Calculated properties

When nitrogen [Immm, #71] (3 GPa) is calculated with HSE06+D3, the longest N bond length in the first coordination shell is 1.101 Å and the volume strain ε$_V$ is -26.31 %. When C$_{34}$H$_{28}$N$_4$ [C2/m, #12] is calculated with r2SCAN+D3(BJ), the longest N bond length in the first coordination shell is 1.154 Å. When CdN$_6$ [C2, #5] (ε_[100] = +1.2%, uniaxial) is calculated with DFT (r2SCAN), the longest N bond length in the first coordination shell is 1.200 Å and the mean transverse normal strain is -0.130 %.